[r2SCAN] YZr5Al3 (space group P63/mcm, No. 193): position of the reflectivity dip = 620 nm, reflectance at the dip = 49 %